DFT results

Q: What does r²SCAN give for In4Pt4Dy [P6_3/mmc]?
A: The enthalpy of formation is -0.83 eV/atom.

Task: estimate the r²SCAN+rVV10 result for Ga2BiO5 [P2_1/c].
Answer: enthalpy of formation -1.74 eV/atom

Q: What does r²SCAN give for a statistically disordered mixed crystal of HfC0.5N0.5 [Fm-3m]?
A: The enthalpy of formation is -1.56 eV/atom.

Task: estimate the r²SCAN result for Ta3N [C2/m].
Answer: enthalpy of formation -0.73 eV/atom

Task: estimate the r²SCAN result for Mg2PdIn2 [I4/mmm].
Answer: enthalpy of formation -0.34 eV/atom

Q: What does r²SCAN give for SnAl2MgN4 [I-4]?
A: The enthalpy of formation is -1.03 eV/atom.

Q: What does r²SCAN give for Sn3InPt4Ba2 [P-4m2]?
A: The enthalpy of formation is -0.85 eV/atom.

Task: estimate the TM result for ZrHf3S5Se3 [P3m1] (remark: doubtful: it includes the strain energy of another functional's geometry).
Answer: enthalpy of formation -1.56 eV/atom

Q: What does r²SCAN+U give for Ni2CuAgF8 [Cmmm]?
A: The enthalpy of formation is -1.91 eV/atom.

Q: What does r²SCAN give for Cu2SbSn [Cmmm]?
A: The enthalpy of formation is 0.34 eV/atom.

Q: What does DFT-LDA give for Ga3PtLa2 [Imm2] (remark: doubtful: it includes the strain energy of another functional's geometry)?
A: The enthalpy of formation is -0.81 eV/atom.

Task: estimate the r²SCAN+rVV10 result for a statistically disordered mixed crystal of HgTe0.5S0.5 [P3_221].
Answer: enthalpy of formation -0.17 eV/atom

Q: What does r²SCAN give for Mo2Ti2HfN5 [R-3m]?
A: The enthalpy of formation is -1.22 eV/atom.

Q: What does HSE give for Ga16YLa15O48 [R32]?
A: The enthalpy of formation is -2.79 eV/atom.

Q: What does r²SCAN give for a statistically disordered mixed crystal of Fe0.5Co0.5B [Pnma]?
A: The enthalpy of formation is -0.23 eV/atom.

Q: What does r²SCAN give for Zr6ON5 [P6_3/mcm]?
A: The enthalpy of formation is -1.90 eV/atom.

Task: estimate the r²SCAN result for Rb2Zn2OS2 [C2/m].
Answer: enthalpy of formation -1.33 eV/atom

Task: estimate the r²SCAN result for Fe5VHf2B2 [P4/mbm].
Answer: enthalpy of formation -0.28 eV/atom

Task: estimate the r²SCAN result for Ti5HfN6 [P-3m1].
Answer: enthalpy of formation -1.92 eV/atom

Task: estimate the PET-MAD-S 1.6 (machine-learned potential) result for TlZnCsF4 [I4mm].
Answer: enthalpy of formation -2.56 eV/atom

Q: What does r²SCAN+D3(BJ)-ATM give for CuSF [C2/m]?
A: The enthalpy of formation is -0.81 eV/atom.

Task: estimate the r²SCAN result for GaV5B2 [I4/mcm].
Answer: enthalpy of formation -0.56 eV/atom

Q: What does AM05 give for LiNi3C [Pm-3m] (remark: doubtful: it includes the strain energy of another functional's geometry)?
A: The enthalpy of formation is -0.05 eV/atom.

Q: What does r²SCAN give for PtMoTa2 [P4/mmm]?
A: The enthalpy of formation is -0.38 eV/atom.

Q: What does HSE give for B3AlAsSb3 [P3m1]?
A: The enthalpy of formation is 0.30 eV/atom.

Q: What does r²SCAN give for In2ZnGeN4 [Pc]?
A: The enthalpy of formation is -0.20 eV/atom.

Q: What does r²SCAN+rVV10 give for AlTlO2 [R32]?
A: The enthalpy of formation is -2.36 eV/atom.

Task: estimate the r²SCAN+rVV10 result for bis(hydrazine)manganese(II) chloride (MnN4H8Cl2) [C2/m].
Answer: enthalpy of formation -0.52 eV/atom

Task: estimate the r²SCAN result for half-Heusler TiNiSn [F-43m].
Answer: enthalpy of formation -0.58 eV/atom

Q: What does PBEsol+D4 give for Li4Rb2PSb [Pmm2]?
A: The enthalpy of formation is -0.51 eV/atom.

Task: estimate the PET-MAD-S 1.6 (machine-learned potential) result for NbSi3CGe3 [Pmm2].
Answer: enthalpy of formation 0.22 eV/atom

Task: estimate the r²SCAN+rVV10 result for C24H22CuN4O8 [P-1].
Answer: enthalpy of formation -0.33 eV/atom